Calculated properties

Within r2SCAN+rVV10, EuYbSnCl6 (P-6, No. 174) is found to have a ΔEQ(¹¹⁹Sn) of 0.24 mm/s.